crystal; symmetry; system; functional; remark; result
hexagonal LaZnSi; P-6m2; Li dopant on a Zn site (Li_Zn), 1/8 substitution; GGA-PBEsol; -; energy of substitution 0.68 eV
monoclinic RuSe2 (ruthenium diselenide); C2/m; +2.4% shear deformation between [001] and [010]; HSE06+D3(BJ); doubtful: the gap is so narrow that the bands may be crossed or inverted; theoretical E_g^dir 0.415 eV
t-ZrO2(001) with a LaNi2(100) overlayer; -; -; r2SCAN+rVV10; this method failed a lab check: work of separation; interfacial work of separation 1.92 J/m²
orthorhombic MgZn3Ga2; Immm; -; r²SCAN; -; "modulus of rigidity 22.7 GPa; modulus of elasticity 61.5 GPa; ν 0.35; mass density 5.91 g/cm3; bulk modulus −V(∂P/∂V) 69.4 GPa; A^U 1.8"